Simulation summary

crystal & space group & case & theory & remark & result \\
\hline
Zn4MgSe5 & No. 119 & under biaxial strain of -1.5% in the (001) plane & DFT-PBEsol & without LO-TO splitting & highest zone-center phonon frequency 342 cm⁻¹ \\
Mg2MnAu9 & P4/mmm & - & BEEF-vdW & - & density of states within about 0.4 eV of the Fermi level 0.341 states/eV per atom; spin polarisation near the Fermi level -21.48 %; largest spin moment on one atom 4.090 μB \\
Ir2NpB2C & No. 139 & - & DFT (r2SCAN) & - & electrons per atom (filled shells, Np 6d) 2.1; band centre from the Fermi level (filled shells, Np 6d) -3.72 eV; electrons per atom (filled shells, Np 5f) 4.0; band centre from the Fermi level (filled shells, Np 5f) -0.99 eV; electrons per atom (filled shells, Ir 5d) 7.8; band centre from the Fermi level (filled shells, Ir 5d) -3.25 eV \\
In2ZnMg6 & No. 136 & - & DFT (r2SCAN) & - & states at the Fermi level 0.35 per eV per atom \\
MgAg2SiSe3S & No. 8 & Ni_Mg center & r2SCAN with HSE06 band edges & - & zero phonon line (hole capture at charge -1) 1.24 eV; relaxation energy (hole capture at charge -1) 0.20 eV; mean phonon energy (hole capture at charge -1) 29 meV; lower bound on the Huang Rhys factor (hole capture at charge -1) 6.8; classical barrier to nonradiative capture (hole capture at charge -1) 1.40 eV; emission peak if radiative (hole capture at charge -1) 1.04 eV \\
SmPd2Ga2 & I4/mmm & - & DFT (r2SCAN) & - & resistivity rise at 300 K 0.35 % per K; resistivity at 77 K 4.9 μΩ cm; resistivity of 8nm wire along best of three axes at 300 K 33 μΩ cm; current weighted mean free path at 300 K 4.7 nm; Drude lifetime at 300 K 6.7 fs; electronic thermal conductivity by Wiedemann Franz at 300 K 30 W/(m K) \\
C16H16N2 & P21/c & - & r2SCAN with spin–orbit coupling & - & valence spin splitting 0.00 meV; valence spin splitting coefficient α 0.00 eV Å; conduction spin splitting 0.00 meV; conduction spin splitting coefficient α 0.00 eV Å \\
wurtzite AlN & P63mc & As on N's site & hybrid DFT (HSE06) & - & emission width at 300 K (electron capture at charge +1) 0.60 eV \\
MnSc2Se4 & C2/m & - & DFT (r2SCAN) & - & energy above hull 15 meV/atom; cohesive energy 4.72 eV/atom; density 4.74 g/cm³ \\
InY2La & No. 71 & - & DFT (r2SCAN) & - & field gradient Vzz (In) -0.86 ×10²¹ V/m²; field gradient's asymmetry (In) 0.76; quadrupole coupling size (In) 16.0 MHz; highest NQR line (In) 2.54 MHz \\
Ir9La2B6 & No. 191 & - & DFT (r2SCAN) & - & permittivity at 633 nm (ε1) 6.0; permittivity at 633 nm (ε2) 13 \\
Be2KBO3F2 & No. 155 & - & r2SCAN+D3(BJ) & without LO-TO splitting & highest zone-center phonon frequency 1316 cm⁻¹ \\
SnIn2Ir2RhY3 & No. 38 & - & DFT (r2SCAN) & - & plasma frequency 3.27 eV; rms Fermi velocity 3.73 ×10⁵ m/s; resistivity times mean free path 19.0 ×10⁻¹⁶ Ω m²; lowest plasma frequency 2.50 eV; highest plasma frequency 4.34 eV; resistivity times mean free path along best axis 11.7 ×10⁻¹⁶ Ω m² \\
β-tellurium(VI) oxide & - & -2.4% [0001] uniaxial strain & DFT-PBEsol & - & computed smallest direct gap 1.532 eV \\
Ca5In2Sb6 & Pbam & (110) surface & DFT (r2SCAN) & - & surface energy 0.6 J/m² \\
monoclinic dicopper tin trisulfide (110) surface & - & - & DFT (r2SCAN) & - & surface energy 0.4 J/m² \\
Hf3Ba2S8 & No. 12 & - & r2SCAN+rVV10 & - & mean phonon frequency (Ba) 90 cm-1; mean phonon frequency (Hf) 110 cm-1; mean phonon frequency (S) 238 cm-1 \\
La2AsTe & No. 166 & - & DFT (r2SCAN) & - & resistivity at 300 K 29 μΩ cm \\
In2AuAg3Y6 & No. 107 & - & DFT-PBEsol & - & longitudinal speed of sound in a polycrystal 3.948 km/s; transverse speed of sound in a polycrystal 2.048 km/s; elastic Debye temperature 237.5 K \\
Fm-3m Ir2P(110) on C2/m Nb2Se(100) & - & - & r2SCAN+rVV10 & - & work of separation 2.66 J/m²; shortest distance across 2.47 Å; contact potential 1.14 eV \\
aluminium tantalate & No. 12 & electron carriers & r2SCAN with spin–orbit coupling & - & Seebeck coefficient at 900 K (doping 1e+18 per cm³) -746 μV/K; Seebeck coefficient at 900 K (doping 1e+19 per cm³) -547 μV/K; Seebeck coefficient at 900 K (doping 1e+20 per cm³) -350 μV/K; Seebeck coefficient at 900 K (doping 1e+21 per cm³) -159 μV/K \\
RhCoSrP2 & No. 119 & - & DFT (r2SCAN) & - & electrons per atom (filled shells, Co 3d) 7.9; band centre from the Fermi level (filled shells, Co 3d) -2.41 eV; electrons per atom (filled shells, Rh 4d) 8.4; band centre from the Fermi level (filled shells, Rh 4d) -3.85 eV; electrons per atom (filled shells, P 3p) 3.9; band centre from the Fermi level (filled shells, P 3p) -4.38 eV \\
Co4TiZr & No. 216 & - & DFT (r2SCAN) & - & volume 13 Å³ per atom \\
IrFeRbO6 & No. 5 & - & r2SCAN+U & - & formation energy -1.1 eV per atom \\
Au2Pd4PtNi & No. 139 & - & hybrid DFT (HSE06) & - & net magnetic moment 0.4 μB per atom \\
Sn2LiNa3O6 & No. 12 & - & DFT (r2SCAN) & - & electron mass (at 2° from the normal to the ab plane) 0.43 m_e; electron mass (across that direction) 0.35 m_e \\
PtIr3V2 & No. 65 & - & DFT (r2SCAN) & - & elastic constant (C11) 463 GPa; elastic constant (C12) 223 GPa; elastic constant (C13) 229 GPa; elastic constant (C22) 478 GPa; elastic constant (C23) 212 GPa; elastic constant (C33) 473 GPa \\
MnAg2KBr6 & No. 1 & - & r2SCAN+U+rVV10 & - & formation energy -0.9 eV per atom \\
Y2PdSi3 & P6/mmm & - & DFT (r2SCAN) & - & states at the Fermi level per eV per atom of its element (Y 4d) 0.62; states at the Fermi level per eV per atom of its element (Pd 4d) 0.16; states at the Fermi level per eV per atom of its element (Si 3p) 0.14 \\
WBaN3 & No. 3 & - & r2SCAN shifted to the HSE06 gap & - & computed onset above band gap 0.37 eV; onset of direct absorption at 10 per μm 2.20 eV; direct absorption at 589 nm 0.71 per μm; efficiency of an ideal solar cell 0.5 μm thick by direct absorption 16.1 % \\
MgBaB2O5 & No. 5 & +1% biaxial (100) strain at constant perpendicular cell length & DFT (r2SCAN) & - & energy relative to the unstrained cell 1.162 meV/atom; mean in-plane stress, positive in tension 1.387 GPa \\
melt-quenched amorphous germanium-silicon-arsenic-selenium (28 at.% Ge, 24 at.% Si, 8 at.% As and 40 at.% Se) & - & - & r2SCAN with HSE06's shift & a learned potential made the glass & refractive index at 1550 nm 3.197 \\